Computed values

When Hf$_2$ZrS$_6$ in Cm (under uniaxial strain of +1% in the [100] direction) is calculated with r²SCAN, the static ε$_r$ is 32.5. We ran r²SCAN on Cr2CoNi3 in P2/c and found that its V$_{zz}$(Co) is -4.10 ×10²¹ V/m², its EFG asymmetry parameter η at the Co site is 0.51, its absolute value of the nuclear quadrupole coupling constant of cobalt is 41.6 MHz and its highest zero-field quadrupole resonance frequency of the Co nuclei is 8.68 MHz. When S vacancy in CsTmS2 in R-3m is calculated with r2SCAN+rVV10 with HSE06 band edges (remark: further charges may be stable), the no-phonon line energy for hole trapping by the defect in charge state +1 is 1.86 eV, the reorganization energy for hole capture by the q = +1 defect is 0.70 eV, the average phonon energy for hole capture in charge state +1 is 21 meV, the lower bound to the Huang-Rhys S factor for hole capture at a centre in charge state +1 is 34.0, the crossing-point barrier for nonradiative multiphonon hole capture by the center in charge state +1 is 0.48 eV and the emission peak energy for radiative hole capture in charge state +1 is 1.16 eV. We ran r²SCAN on Ti2N2S in Cmc21 and found that its a-axis lattice constant is 11.41 Å, its cell parameter along the b axis is 5.934 Å, its unit-cell edge length c is 5.331 Å, its mass density is 2.868 g/cm³, its mean NN distance is 1.975 Å and its minimum distance from Ti to its nearest neighbors is 1.897 Å. When monoclinic CsTlMnBr₄ in P2₁/m is calculated with r2SCAN+U+rVV10 shifted to the HSE06 gap, the refractive index n along [010] at λ = 589 nm is 1.91, the refractive index at 589 nm in a direction 36° from the a axis is 1.95 and the refractive index at 589 nm at 12° to the c axis is 1.98. We ran HSE06 on Hf4Si2CN in P-3m1 and found that its K$_0$ is 182 GPa. We ran r2SCAN+rVV10 on C9H21Cl2N3OPt in P-1 and found that its electron effective mass along the b axis is 1.6 mₑ and its conduction-band effective mass along the bc-plane normal is 22 mₑ. We ran r2SCAN + SOC on MgSiSe$_3$ in P2$_1$/c and found that its bandgap (r2SCAN, SOC included) is 2.25 eV. We ran EAM (force field) on Ta$_3$Mo$_4$ in I4mm (remark: without LO-TO splitting) and found that its ω$_{max}$(Γ) is 222 cm-1. When La$_3$Cu$_2$Si$_4$ in C2/m is calculated with r²SCAN, the lanthanum 5d occupation number per atom is 2.2, the mean energy of the filled lanthanum 5d states measured from the Fermi level is -2.25 eV, the lanthanum 4f occupation number per atom is 0.1, the mean energy of the filled lanthanum 4f states measured from the Fermi level is -1.85 eV, the copper 3d occupation number per atom is 9.7 and the mean energy of the filled copper 3d states measured from the Fermi level is -3.44 eV. When Au7Al in Fm-3m is calculated with r²SCAN, the K$_0$ is 153 GPa. When Y$_2$ScCu$_4$Ge$_4$ in Immm is calculated with r²SCAN, the calculated energy gap is 0.00 eV.